First-principles data

| compound | symmetry | theory | result |
|---|---|---|---|
| MnLaN$_{3}$ | C2/m, no. 12 | r2SCAN meta-GGA | Neel temperature 980 K; mean field temperature 2670 K; Curie Weiss temperature 506 K; magnon bandwidth 854 meV; fastest magnon speed 170 km/s; slowest magnon speed 27 km/s |
| Y2NiPdO6 | P21/c | r2SCAN+U | Neel temperature 18 K; mean field temperature 25 K; Curie Weiss temperature -17 K; magnon bandwidth 7.0 meV; fastest magnon speed 4.3 km/s; slowest magnon speed 1.9 km/s |
| RbRu$_{2}$P$_{4}$O$_{14}$ | P$\bar{1}$, no. 2 | r2SCAN meta-GGA | Neel temperature 32 K; mean field temperature 57 K; Curie Weiss temperature 10 K; magnon bandwidth 32 meV; fastest magnon speed 6.7 km/s; slowest magnon speed 1.1 km/s |
| Rb3TcO3 | Cmcm | r2SCAN meta-GGA | Neel temperature 6.3 K; mean field temperature 8.4 K; Curie Weiss temperature -8.6 K; magnon bandwidth 2.5 meV; fastest magnon speed 1.2 km/s |
| Cu$_{2}$Sr$_{3}$O$_{4}$F$_{2}$ | I4/mmm, no. 139 | r2SCAN meta-GGA | Neel temperature 224 K; mean field temperature 403 K; Curie Weiss temperature -321 K; magnon bandwidth 544 meV; fastest magnon speed 160 km/s |
| CoScH$_{3}$ | Cmcm, no. 63 | r2SCAN meta-GGA | Neel temperature 287 K; mean field temperature 616 K; Curie Weiss temperature -639 K; magnon bandwidth 482 meV; fastest magnon speed 230 km/s |
| Au$_{3}$Sb$_{2}$F$_{18}$ | P2$_{1}$/c, no. 14 | r2SCAN+rVV10 | Neel temperature 9.1 K; mean field temperature 22 K; Curie Weiss temperature -22 K; magnon bandwidth 11 meV; fastest magnon speed 8.4 km/s |
| Cu$_{3}$Ga$_{2}$Se$_{6}$O$_{18}$ | P2$_{1}$/c, no. 14 | r2SCAN+U | Neel temperature 29 K; mean field temperature 83 K; Curie Weiss temperature -40 K; magnon bandwidth 60 meV; fastest magnon speed 8.6 km/s |